DFT results

According to DFT (r2SCAN), BaP2Si2 [P4_2mc] has a max. phonon frequency of 485 cm⁻¹, a frequency of the highest longitudinal optical (LO) mode at the Γ point of 480 cm⁻¹, an arithmetic mean of the phonon frequencies of 251 cm⁻¹, a Debye temperature from the mean phonon frequency of 482 K, a largest gap in the phonon spectrum of 33 cm⁻¹ and a phonon zero-point energy EZP of 46.7 meV/atom.